DFT results

crystal & space group & theory & superconducting critical temperature T_c at μ* = 0.10 without 4f magnetic moments [K] & superconducting critical temperature T_c at μ* = 0.16 without 4f magnetic moments [K] \\
\hline
Pr₃Ni₄Ge₄ (praseodymium nickel germanide) & Immm & r2SCAN & 3.9 & 1.8 \\
Nd-Pt compound NdPt₅ & P6/mmm & r2SCAN & 1.2 & 0.36 \\